Simulation summary

Nb7In2C6 (R-3m, #166) / r2SCAN / volume of the conventional unit cell (hexagonal axes, 45 atoms) 602.1 Å³
LaAgCdSb2 (P3m1, #156) / PBEsol / unit cell volume (Z = 1) 137.4 Å³
GaAl3S4 (I-42m, #121) / MACE-MPA-0 (machine-learned potential) / volume of the conventional unit cell 348.6 Å³ / number of formula units Z 2
RbCuZrSe3 (Cmcm) / BLYP / cell volume V 671.5 Å³ / number of atoms in the cell 24
CaRhO6I (P312, #149) / PBEsol / cell volume 115.9 Å³ / number of atoms in the cell 9
La2PuS5 (Pnma, #62) / r2SCAN / unit-cell volume 750.7 Å³ / number of formula units Z 4
Ir3PdGeSi3 (Pm, #6) / LDA / cell volume (Z = 1) 115.3 Å³
ordered InSb0.25As0.75 (Cmcm, #63) / r2SCAN+rVV10 / unit cell volume (32 atoms) 1000 Å³ / volume per atom 31.26 Å³
SrZrWN3 (P3m1, #156) / PBEsol / cell volume V 74.10 Å³ / number of atoms in the cell 6
Sc2Ge (P63/mmc, #194) / PET-OMAD-S (machine-learned potential) / volume of the conventional unit cell 112.9 Å³ / number of formula units Z 2 / volume per atom 18.81 Å³
ordered Sn0.5Si0.5HfO4 (Immm, #71) / LDA / volume of the conventional unit cell 259.2 Å³ / number of atoms in the cell 24 / volume per atom 10.80 Å³
carbon (Fd-3m, #227) / rev-vdW-DF2 / conventional cell volume (8 atoms) 45.44 Å³
Rh4InSn6 (I-42m, #121) / r2SCAN / unit-cell volume 463.1 Å³ / number of atoms in the cell 22
LaSc2N3 (P-3m1, #164) / r2SCAN / cell volume V 81.32 Å³ / number of formula units Z 1 / volume per atom 13.55 Å³
HfCoNiSi2 (I-4m2) / PBEsol / unit cell volume 131.1 Å³ / number of formula units Z 2 / volume per atom 13.11 Å³
CeC3O6H3 (R3m, #160) / PBEsol / cell volume (hexagonal axes, Z = 3) 397.9 Å³ / volume per atom 10.20 Å³
cubic perovskite BaCrO3 (Pm-3m, #221) / r2SCAN (remark: not the ground state) / unit-cell volume (5 atoms) 60.07 Å³ / volume per atom 12.01 Å³
yttrium niobate (Cmcm, #63) / PBEsol / unit-cell volume 385.6 Å³ / number of atoms in the cell 24
MgRuZn6 (C2/m, #12) / r2SCAN / cell volume V (Z = 2) 228.5 Å³ / volume per atom 14.28 Å³
greenockite (cadmium(II) sulfide) / vdW-DF-cx / unit cell volume 100.6 Å³ / number of formula units Z 2 / volume per atom 25.14 Å³
YFe4Al8 (I4/mmm, #139) / r2SCAN / volume of the conventional unit cell 379.9 Å³ / number of formula units Z 2 / volume per atom 14.61 Å³
Pb7SnS8 (Fm-3m, #225) / PBEsol / unit cell volume (Z = 4) 1622 Å³
Zr3Ge2SiN8 (Pm, #6) / AM05 / unit cell volume 202.0 Å³ / number of formula units Z 1
Ni3PbTeO8 (Fdd2, #43) / PBE+U / unit-cell volume 1410 Å³ / number of atoms in the cell 104 / volume per atom 13.56 Å³
ScCo3B2 (P6/mmm, #191) / PBEsol / volume of the unit cell (6 atoms) 59.53 Å³
InGaAsSb (P3m1) / GAM / unit cell volume 125.2 Å³ / number of atoms in the cell 4 / volume per atom 31.31 Å³
NbCu3Bi10 (I4/m, #87) / r2SCAN+U / volume of the conventional unit cell (Z = 4) 1555 Å³
BiGaO3 (Pcca) / r2SCAN+rVV10 / cell volume (Z = 4) 274.8 Å³
GaTiTaO6 (P42nm) / HSE06 / volume of the unit cell (Z = 2) 191.5 Å³ / volume per atom 10.64 Å³
BiSb3Te6 (Cm, #8) / PBE+D3 / conventional cell volume 669.1 Å³ / number of formula units Z 2
MgZrPd2Cu2Al2 (P-4m2) / r2SCAN / volume of the unit cell (Z = 1) 122.1 Å³ / volume per atom 15.26 Å³
Li2(NH3)Te (P21/c, #14) / vdW-DF3-opt2 / volume of the conventional unit cell (28 atoms) 387.0 Å³